DFT results

bixbyite In₂O₃ (Ia3̄, cubic), zirconium–zinc complex (ZrIn–ZnIn) by HSE06 (remark: the host may rearrange around Zn_In(+1)) => binding energy E_b for Fermi level at the host's own trapped hole's level (energy cost of separating the pair) -0.25 eV
C₈H₁₂Li₂N₂O₁₃ (P2₁/m, monoclinic) by r²SCAN+rVV10 => CBM effective mass 2.90 mₑ
Sr₂NF (Fd3̄m, cubic) by PBEsol => cell volume per atom 18.4 Å^3/atom
GdFeO3-type BiRhO₃ by HSE06 + spin-orbit coupling => intrinsic Seebeck coefficient at 900 K -202 uV/K
Pt₅AlP (P4/mmm, tetragonal), CB electrons by r²SCAN + spin-orbit coupling (remark: The undoped crystal's own electrons and holes change the coefficient by 10 μV/K or more up to 10²¹ per cm³ at 300 K, up to 10²¹ at 600 K and up to 10²¹ at 900 K, and the second set's often at heavier doping and lower temperature too. Those values hang on the overlap, and on giving electrons and holes the same relaxation time. r2SCAN can close a real gap. HSE06 gives these bands no gap) => Seebeck coefficient S at T = 300 K and doping concentration 1e+18 cm⁻³ -2 uV/K, Seebeck coefficient S at T = 300 K and doping concentration 1e+19 cm⁻³ -2 uV/K, Seebeck coefficient S at T = 300 K and doping concentration 1e+20 cm⁻³ -2 uV/K, Seebeck coefficient S at T = 300 K and doping concentration 1e+21 cm⁻³ -6 uV/K
Ta₂NbTe₆ (C2/m, monoclinic) by r²SCAN+rVV10 => Nb quadrupolar coupling magnitude 41.4 MHz, highest Nb NQR frequency 6.50 MHz
In3AlSe6 (R3), +1.5% biaxial strain in the (0001) plane by LDA => density of states within about 0.2 eV of the Fermi energy 0.138 states/eV per atom
SnHg₂ZnTe₄ (P4̄m2, tetragonal) by MGGAC => CBM effective mass 0.21 mₑ
Sr₂Ru₂Si₂B (C2/m, monoclinic) by r2SCAN => nearest-neighbour bond length d(Ru–B) 1.95 Å, nearest-neighbour bond length d(Ru–Si) 2.36 Å, nearest-neighbour bond length d(Sr–B) 2.93 Å
ScPt₅As (P4/mmm, tetragonal) by HSE06 => C33 325.9 GPa, C44 79.82 GPa, Voigt-Reuss-Hill Poisson ratio ν_VRH 0.323, polycrystalline longitudinal sound velocity 4.498 km/s, transverse sound velocity v_t of the polycrystalline aggregate 2.298 km/s, θ_D from the mean sound velocity 303.8 K
Ba₆Se₅ (C2/m, monoclinic) by r²SCAN+rVV10 => Drude plasma energy ħΩ_p 1.78 eV, rms Fermi velocity ⟨v_F²⟩^(1/2) 3.49 ×10⁵ m/s, bulk resistivity × electron mean free path 56.6 ×10⁻¹⁶ Ω m², plasma frequency along the direction where it is lowest 1.58 eV, max. plasma freq. 2.04 eV, best-axis ρλ 42.8 ×10⁻¹⁶ Ω m²
a-Ta₂₁.₉Hf₆.₃Lu₁.₈O₇₀ by r²SCAN+rVV10 (remark: a learned potential made the glass) => dens. 7.755 g cm⁻³, Young's modulus of elasticity 95.000 GPa, average number of nearest neighbors per cation 5.797, average distance between bonded atoms 2.012 Å, energy of formation ΔE_f -3.184 eV/atom
HfCuGe₂ (P4/nmm, tetragonal) by r²SCAN+rVV10 => bulk elastic modulus 135 GPa
MgTiMo(PO₄)₃ (R3c, rhombohedral) by r²SCAN+U => average Mg Bader charge 1.80 e, average Ti Bader charge 2.47 e, average Mo Bader charge 2.13 e, average P Bader charge 3.90 e, average O Bader charge -1.51 e
Ta₂AlC(0001) on Ru(101̄0), fit 3 by r²SCAN+rVV10 => ideal work of separation (W_sep) 6.28 J m-2, closest atomic contact across the interface 2.55 Å, Φ(Ta₂AlC) − Φ(Ru) 0.141 eV
ordered Mg₀.₅Cd₀.₅GeP₂ (Pc, monoclinic) by a photovoltaic cell's simulation (drift-diffusion, with HSE06's gap and AMSET on r²SCAN's bands) => power conversion efficiency under 520 nm laser illumination 43.0 %, fill factor under 520 nm laser illumination 78 %, short-circuit current per unit incident power under 520 nm laser illumination 381 mA/W, open-circuit voltage (V_OC) at a laser wavelength of 520 nm 1.44 V
TlTbS₂ (R3̄m, rhombohedral), p-type conduction by HSE06 => Seebeck coefficient S at T = 900 K and doping concentration 1e+18 cm⁻³ 512 uV/K, Seebeck coefficient S at T = 900 K and doping concentration 1e+19 cm⁻³ 317 uV/K, Seebeck coefficient S at T = 900 K and doping concentration 1e+20 cm⁻³ 143 uV/K
C₁₂H₁₁BrO₄ (P1̄, triclinic) by r²SCAN + spin-orbit coupling => spin splitting of the valence band 0.00 meV, linear-in-k valence-band spin-splitting parameter 0.00 eV Å, CB spin splitting 0.00 meV, linear spin-splitting coefficient of the conduction band 0.00 eV Å
Nd₂Mn₃Sb₄S₁₂ (P1̄, triclinic) by r2SCAN (remark: 4f levels left out) => energy above the hull (EAH) 10 meV/atom, crystallographic density D_x 4.68 g cm⁻³, total magnetic moment without the 4f contribution 0.00 μB per formula unit, spin-orbit-corrected formation energy per atom -1.021 eV/atom
La2FeRhGe4 (Amm2) by r2SCAN => cell volume per atom 20.4 Å^3/atom
ScAgZn₂ (Fm3̄m, cubic) by SevenNet-l3i5 (machine-learned potential) => cell volume per atom 17.0 Å^3/atom
MgPtF₆ (R3̄, rhombohedral) by r2SCAN => mass-specific isochoric heat capacity at 298 K 0.477 J/(g K)
Cd₂NiF₆ (P4₂/mnm, tetragonal) by HSE06 => maximum absolute local magnetic moment on Ni (atomic-sphere integration) 1.77 μ_B
ordered Cs₀.₅Rb₀.₅H (P4/mmm, tetragonal) by PBEsol => θ_D from the mean sound velocity 194.1 K
ZnAl₂Se₄ (I4̄, tetragonal), selenium monovacancy (VSe), growth conditions most conducive to defect formation by r²SCAN with HSE06 band edges => E_f(q = +2, E_F = E_VBM) -0.74 eV, E_f(q = +1, E_F = E_VBM) 0.82 eV, E_f(q = 0, E_F = E_VBM) 1.80 eV
C₁₂H₁₀Br₂N₂Zn (P1̄, triclinic) by HSE06 => calculated smallest direct band-gap energy E_g,dir 2.97 eV, calculated E_g (with SOC) 2.84 eV
Y₄Rh₂IrCu (P4/mmm, tetragonal) by r2SCAN => width of the hyperbolic region 0.00 eV, average interband contribution to Im(ε) in the 800–2500 nm range 34
ZnIn₂GeN₄ (I4̄2m, tetragonal) by HSE06+D3 => magnetic moment per atom 0.00 μB/atom
Lu₂Sn₂O₇(110)/GeS(001) interface by r²SCAN+rVV10 with HSE06 band edges => E_v(Lu₂Sn₂O₇) - E_v(GeS) -3.23 eV, E_c(Lu₂Sn₂O₇) - E_c(GeS) -0.470 eV
BaMgZrTe₄ (I4̄, tetragonal) by r²SCAN+rVV10 => bulk elastic modulus 22 GPa
CuZn₂(AsO₄)₂ (P1̄, triclinic) by r2SCAN => magnetic moment per atom 0.00 μB/atom
Sc₃HfCu₄ (R3̄m, rhombohedral) by r2SCAN => calculated energy band gap 0.00 eV